Calculated properties

LaPdAlGe2 (space group I-4m2)
functional: r2SCAN
aluminum 3p occupation number per atom: 1.9
centre of gravity of the occupied Al 3p states with respect to the Fermi energy: -4.83 eV
germanium 4s occupation number per atom: 1.3
centre of gravity of the occupied Ge 4s states with respect to the Fermi energy: -9.56 eV
germanium 4p occupation number per atom: 2.9
centre of gravity of the occupied Ge 4p states with respect to the Fermi energy: -3.78 eV

tetragonal RaAg6Se4 (space group I4/mmm)
functional: HSE06
computed minimum direct band gap: 0.17 eV
computed SOC-corrected band gap: 0.06 eV
computed lowest direct energy gap with spin–orbit effects: 0.06 eV

monoclinic Ba12V4O19 (space group C2/m), (101) facet
functional: r2SCAN
work function φ: 2.31 eV

tetragonal ZnGa2SiP4 (space group I-42m)
functional: r2SCAN
ΔHf: -0.46 eV atom⁻¹

orthorhombic MnOF (space group Imma), evaluated at temperature T = 300 K
functional: r²SCAN+U
v_median of heat carriers along the axis of largest κ: 4.2 km s⁻¹
median lifetime of the phonons responsible for heat conduction along the easiest heat-flow direction: 5.7 ps

tetragonal Ba2Cu2CoO2S2 (space group I4/mmm), (101) facet, S-terminated, with Cu beneath, from the bulk band edges
functional: HSE06
surface ionisation energy: 4.06 eV

tetragonal BaSe2S (space group P-421m)
functional: AM05
remark: doubtful: it includes the strain energy of another functional's geometry
ΔHf: -1.01 eV atom⁻¹

hexagonal Ca4CuP3 (space group P63/mmc)
functional: r2SCAN
mean longitudinal optical phonon energy: 34 meV

tetragonal FeCo2PtNi4 (space group P4mm), neutral V(Co) defect, 32-atom supercell
functional: r2SCAN
near-Fermi-level density of states (DOS, window half-width ≈ 0.4 eV): 0.834 states/eV per atom
spin polarisation of the electronic states near the Fermi level: -63.07 %
total spin moment ms of the cell: 38.42 μ_B
largest local spin magnetic moment μ_spin: 3.163 μ_B

orthorhombic HfTaW4 (space group Cmmm)
functional: PBEsol
remark: without LO-TO splitting
ω_max(Γ): 205 cm^-1

TiNbMo (space group P3m1), (11-20) surface, 8.9 Å film
functional: r2SCAN
mean nearest-neighbour distance: 2.612 Å
vertical distance between the film's topmost and bottommost nuclei: 6.641 Å
minimum atomic pair distance r_min: 2.583 Å

LaMgGa3O7 (space group Cmm2)
functional: PBEsol, at the ground state's structure
Ce(III) 5d level depth below EC (est.): -0.41 eV